Calculated properties

When the Ni(Mg) defect in Ag2MgSiS4 (I-4) (in the growth limit that most favours this defect) is calculated with r²SCAN with HSE06 band edges (remark: further charges may be stable), the charge-state +2 formation energy (E_F at the VB maximum) is 0.33 eV, the charge-state +1 formation energy (E_F at the VB maximum) is -0.23 eV, the charge-state 0 formation energy (E_F at the VB maximum) is 0.23 eV, the charge-state -1 formation energy (E_F at the VB maximum) is 2.24 eV and the charge-state -2 formation energy (E_F at the VB maximum) is 5.47 eV. We ran vdW-DF2 on Mg2LaZn2 (I4/mmm) (-3% (110) biaxial strain, out-of-plane dimension fixed) (remark: doubtful: the differences between the cells may be largely numerical noise or rounding) and found that its lowest q = 0 optical phonon frequency ν_opt (minus sign if imaginary) is 91.45 cm^-1. We ran PBEsol on RaSrSTe (R3m) (+3% [0001] uniaxial strain, lateral dimensions fixed) and found that its lowest q = 0 optical phonon frequency ν_opt (minus sign if imaginary) is 62.60 cm^-1, its relative permittivity ε_r (electronic contribution, averaged over directions) is 5.615, its static refractive index n(0) averaged over directions is 2.370 and its birefringence (n_e − n_o) is 0.011. When Y3Ga5ZrO14 (P321) is calculated with r2SCAN, the bulk modulus divided by modulus of rigidity is 4.26, the speed of sound (longitudinal) is 5.90 km s⁻¹, the transverse acoustic velocity is 2.50 km s⁻¹, the average sound velocity is 2.82 km s⁻¹, the Debye temperature (Θ_D) is 364 K and the κ_ph,min is 1.1 W/m·K. When Fm-3m YH2(111) on R-3c AlF3(0001) is calculated with r²SCAN+rVV10, the shortest film–substrate distance is 2.24 Å and the dipole potential step across the interface is -3.40 eV. When Ag2Zn8Al (C2/m) is calculated with r2SCAN, the real part ε_1 of the complex permittivity for 633 nm light is -32 and the optical dielectric constant (imaginary part, 633 nm) is 16. When Cu2Cr2GeO6 (C2/m) (bands: r2scan, kelvin: 600) is calculated with r²SCAN+DMFT on the frontier bands at 600 K, the instantaneous m_loc along one axis (DMFT, frontier bands) is 2.98 μ_B. We ran r²SCAN shifted to the HSE06 gap on Ta2CoIrSn2 (Pm) and found that its refractive index along the b axis at 589 nm is 5.52, its index of refraction at 589 nm along a principal axis tilted 16° from a is 5.59 and its 589 nm refractive index for polarization 26° off the c-axis is 5.66.